Simulation summary

| Formula | Symmetry | Method | Magnetic moment [μB per formula unit] |
|---|---|---|---|
| As5 K2 Li1 Si4 Te2 | Cmc2₁ | DFT (r2SCAN) | 0.00 |